{"formula": "FrWCl7", "sg": "P-1", "xc": "r2SCAN meta-GGA", "cell volume (72 atoms) [Å³]": 2178}
{"formula": "K2BH4", "sg": "P21/m", "xc": "r2SCAN+rVV10", "cell volume (Z = 2) [Å³]": 288.3}